Simulation summary

At the r2SCAN level, Bi4Ni4Zr3 (I-42m) shows a mean Bader effective charge QB of Zr of 1.52 e, a mean Bader effective charge QB of Ni of -0.73 e and a mean Bader effective charge QB of Bi of -0.41 e.

At the r2SCAN level, Al2CoFe (P4/mmm) shows a mean Bader effective charge QB of Fe of -1.36 e, a mean Bader effective charge QB of Co of -2.22 e and a mean Bader effective charge QB of Al of 1.79 e.

According to r²SCAN+U+rVV10, Co5Te4O12Br2 (C2/c) has a mean Bader effective charge QB of Co of 1.42 e, a mean Bader effective charge QB of Te of 2.32 e, a mean Bader effective charge QB of Br of -0.66 e and a mean Bader effective charge QB of O of -1.25 e.

According to r2SCAN, Bi2FrF7 (Cmmm) has a mean Bader effective charge QB of Fr of 0.95 e, a mean Bader effective charge QB of Bi of 2.28 e and a mean Bader effective charge QB of F of -0.79 e.

At the r2SCAN level, BeMgS2 (I-42d) shows a mean Bader effective charge QB of Mg of 1.67 e, a mean Bader effective charge QB of Be of 1.68 e and a mean Bader effective charge QB of S of -1.68 e.

At the r2SCAN level, Ga3Ni4 (R-3) shows a mean Bader effective charge QB of Ni of -0.27 e and a mean Bader effective charge QB of Ga of 0.36 e.

At the r2SCAN level, IrLu3O7 (P21/m) shows a mean Bader effective charge QB of Lu of 2.23 e, a mean Bader effective charge QB of Ir of 2.06 e and a mean Bader effective charge QB of O of -1.25 e.

According to r2SCAN, NbHfSc2O (P4/mmm) has a mean Bader effective charge QB of Sc of 1.32 e, a mean Bader effective charge QB of Hf of 0.58 e, a mean Bader effective charge QB of Nb of -1.67 e and a mean Bader effective charge QB of O of -1.54 e.

According to r2SCAN, 5H-AlCaSi (P-6m2) has a mean Bader effective charge QB of Ca of 1.36 e, a mean Bader effective charge QB of Al of 1.18 e and a mean Bader effective charge QB of Si of -2.54 e.

According to r²SCAN+rVV10, RuCa6Sb2 (P-62m) has a mean Bader effective charge QB of Ca of 1.26 e, a mean Bader effective charge QB of Ru of -3.23 e and a mean Bader effective charge QB of Sb of -2.17 e.

At the r2SCAN level, NiCo4Sc5 (P4/mmm) shows a mean Bader effective charge QB of Sc of 1.43 e, a mean Bader effective charge QB of Co of -1.44 e and a mean Bader effective charge QB of Ni of -1.41 e.

According to r²SCAN+rVV10, BiAu2Sb (Pmmn) has a mean Bader effective charge QB of Au of -0.50 e, a mean Bader effective charge QB of Bi of 0.52 e and a mean Bader effective charge QB of Sb of 0.48 e.

At the r2SCAN level, W2Gd2O9 (P21/c) shows a mean Bader effective charge QB of Gd of 2.26 e, a mean Bader effective charge QB of W of 3.11 e and a mean Bader effective charge QB of O of -1.19 e.

According to r2SCAN, Zn9Ni2Sc3 (Immm) has a mean Bader effective charge QB of Sc of 1.54 e, a mean Bader effective charge QB of Ni of -0.59 e and a mean Bader effective charge QB of Zn of -0.38 e.

According to r2SCAN, InRhU (P-62m) has a mean Bader effective charge QB of U of 1.38 e, a mean Bader effective charge QB of Rh of -1.36 e and a mean Bader effective charge QB of In of -0.02 e.

According to r2SCAN, SrNiScSe3 (Cmcm) has a mean Bader effective charge QB of Sr of 1.52 e, a mean Bader effective charge QB of Ni of 0.31 e, a mean Bader effective charge QB of Sc of 1.77 e and a mean Bader effective charge QB of Se of -1.20 e.

At the r²SCAN+U level, CoP4O11 (P21/c) shows a mean Bader effective charge QB of Co of 1.58 e, a mean Bader effective charge QB of P of 3.87 e and a mean Bader effective charge QB of O of -1.55 e.

According to r²SCAN+rVV10, C13H18ClNO2S (P-1) has a mean Bader effective charge QB of C of 0.02 e, a mean Bader effective charge QB of H of 0.06 e, a mean Bader effective charge QB of O of -1.39 e, a mean Bader effective charge QB of N of -1.44 e, a mean Bader effective charge QB of S of 3.20 e and a mean Bader effective charge QB of Cl of -0.32 e.

According to r²SCAN+U+rVV10, Pb2VCl6 (R-3) has a mean Bader effective charge QB of Pb of 1.35 e, a mean Bader effective charge QB of V of 1.43 e and a mean Bader effective charge QB of Cl of -0.69 e.

At the r²SCAN+rVV10 level, Ba3SnN (P63/mmc) shows a mean Bader effective charge QB of Ba of 1.19 e, a mean Bader effective charge QB of Sn of -1.80 e and a mean Bader effective charge QB of N of -1.76 e.

At the r2SCAN level, Sn2PtNiLa (P4/nmm) shows a mean Bader effective charge QB of La of 1.58 e, a mean Bader effective charge QB of Ni of -0.67 e, a mean Bader effective charge QB of Pt of -1.10 e and a mean Bader effective charge QB of Sn of 0.10 e.

According to r2SCAN, Ga5ZnMg6 (Cmmm) has a mean Bader effective charge QB of Mg of 1.52 e, a mean Bader effective charge QB of Zn of -1.28 e and a mean Bader effective charge QB of Ga of -1.56 e.

At the r2SCAN level, La2Ni3RuP4 (P-4m2) shows a mean Bader effective charge QB of La of 1.55 e, a mean Bader effective charge QB of Ni of -0.04 e, a mean Bader effective charge QB of Ru of -0.23 e and a mean Bader effective charge QB of P of -0.69 e.

According to r2SCAN, Al4Ga2Ag3 (P-1) has a mean Bader effective charge QB of Ag of -0.62 e, a mean Bader effective charge QB of Ga of -0.32 e and a mean Bader effective charge QB of Al of 0.63 e.